Computed values

orthorhombic W₂Mo₃Si₃ [Ibam, orthorhombic] by r²SCAN => W 5d partial density of states at the Fermi level per eV per W atom 0.64, Mo 4d partial density of states at the Fermi level per eV per Mo atom 0.69, Si 3p partial density of states at the Fermi level per eV per Si atom 0.063
trirutile Cr₂MoO₆, for T = 600 K by r²SCAN+U => phonon frequency at 50% of cumulative κ_lat (grain size 100 nm) 126 cm-1, phonon frequency at 90% of cumulative κ_lat (grain size 100 nm) 309 cm-1
rhombohedral Rb₂K₂CdP₂ [R3̄m, rhombohedral] by r²SCAN => bulk modulus 16 GPa
rhombohedral FeGa [R3̄m, rhombohedral], chromium replacing iron (site 2 of 3), 1 of 13 replaced by PBEsol (remark: doubtful) => near-Fermi-level density of states (DOS, window half-width ≈ 0.4 eV) 0.757 states/eV per atom, spin polarization near the Fermi level -30.13 %, total spin moment per cell 18.21 μB, highest spin moment of any atom 2.165 μB
Hg4CdSe2Te3 [Imm2], +0.5% biaxial strain in the (010) plane by PBEsol => lowest ω_opt(Γ) (< 0 if imaginary) 17.03 cm-1
orthorhombic Sr₂InZrS₅ [Cmc2₁, orthorhombic] by r²SCAN => enthalpy of formation -1.77 eV/atom
Ti4V2In3N3 [C2/c] by r²SCAN => occupation n_5p per In atom 2.3, occupied In 5p band centre relative to EF -3.45 eV, occupation n_2p per N atom 4.1, occupied N 2p band centre relative to EF -5.82 eV
tetragonal La₂Pd₄InSn₃ [P4̄m2, tetragonal] by r²SCAN => bare plasma frequency ωpl 4.34 eV, root-mean-square Fermi velocity 5.16 ×10⁵ m/s, ρ0λ product 14.9 ×10⁻¹⁶ Ω m², smallest intraband plasma frequency 3.57 eV, maximum plasma frequency 4.68 eV, best-axis ρλ 12.7 ×10⁻¹⁶ Ω m²
tetragonal iron oxyfluoride [P4₁2₁2, tetragonal] by HSE06 => magnitude of the largest Fe magnetic moment within atomic spheres 3.89 μB [observed: FeOF (tetragonal, P42/mnm): ordered moment = 4.8 μB (for Fe, neutron diffraction)]
monoclinic AgAuP₃ [C2/m, monoclinic], for T = 300 K by r²SCAN => median group velocity vg of the heat carriers in the direction of maximum thermal conductivity 1.6 km/s, median phonon lifetime (heat-carrying modes, κ_max direction) 8.0 ps
Ir2InB [Cmcm], -1% uniaxial strain along [010] by r²SCAN => strain energy per atom 1.154 meV per atom, uniaxial normal stress (compression negative) -2.621 GPa
La2RhIr3Sb4 [P-4m2], 121Sb Mössbauer spectrum by r²SCAN => site-averaged isomer shift δIS (rel. to InSb) 2.26 mm/s